According to HSE06, aluminum incorporated on the silicon sublattice paired with fluorine incorporated on the carbon sublattice in 4H-SiC has a net magnetic moment of the defect with charge +2 of 0 μB and a net magnetic moment of the defect with charge 0 of 0 μB.